aluminum sulfide Al2S3 (space group No. 12) / MACE-MPA-0+D3(BJ) (machine-learned potential) / cell volume 371.8 Å³ / number of formula units Z 4